Calculated properties

- FeCo2Sn (P4/mmm, no. 123): r2SCAN meta-GGA volume of the unit cell (Z = 1) 53.43 Å³
- TiBi (P4/nmm, no. 129): r2SCAN+rVV10 volume of the unit cell 96.96 Å³, number of formula units Z 2
- BaIr3Si7 (R-3c, no. 167): r2SCAN meta-GGA volume of the unit cell (hexagonal axes, Z = 6) 1066 Å³
- ZnBeGe2N4 (Pm): r2SCANh volume of the unit cell (8 atoms) 81.68 Å³, volume per atom 10.21 Å³
- CuScS2 (P3m1, no. 156): r2SCAN meta-GGA volume of the unit cell (4 atoms) 72.44 Å³, volume per atom 18.11 Å³
- 2H-silicon carbide: GGA-PBEsol volume of the unit cell (4 atoms) 41.34 Å³, volume per atom 10.34 Å³
- Co3Ni2Si10 (R-3m, no. 166): r2SCAN meta-GGA volume of the unit cell (hexagonal axes) 568.6 Å³, number of atoms in the cell 45
- SmMg2Si2 (P4/mmm): r2SCAN meta-GGA volume of the unit cell 102.8 Å³, number of atoms in the cell 5
- B2 ScRu (Pm-3m): TPSS volume of the unit cell 32.52 Å³, number of atoms in the cell 2
- AuCuSn2 (P-3m1, no. 164): GGA-PBEsol volume of the unit cell 81.20 Å³, number of atoms in the cell 4, volume per atom 20.30 Å³
- Hf2Nb2CN3 (P4/mmm, no. 123): r2SCAN meta-GGA volume of the unit cell 90.52 Å³, number of formula units Z 1
- HfZrAu4 (C2/m, no. 12): GGA-PBEsol volume of the unit cell 218.6 Å³, number of formula units Z 2
- monoclinic copper germanium sulfide (Cc, no. 9): r2SCAN+rVV10 volume of the unit cell 433.2 Å³, number of formula units Z 4, volume per atom 18.05 Å³
- C4H14CdCl2N2O5S (P21, no. 4): r2SCAN+rVV10 volume of the unit cell (Z = 2) 567.2 Å³
- Ti3InH (Pm-3m, no. 221): r2SCAN meta-GGA volume of the unit cell (5 atoms) 72.15 Å³
- Zn2SiF8 (C2/m): r2SCAN meta-GGA volume of the unit cell 237.4 Å³, number of atoms in the cell 22